Computed values

| Crystal | Theory | Remark | Vibrational entropy at 300 K [k_B per atom] | Zero-point energy per atom [meV atom⁻¹] |
|---|---|---|---|---|
| amorphous Ge33In11Te56 | r2SCAN+rVV10 | a learned potential made the glass | 5.62 | 20.0 |
| melt-quenched amorphous Bi0.56Ta0.44O1.94 | r2SCAN+rVV10 | a learned potential made the glass | 3.01 | 59.9 |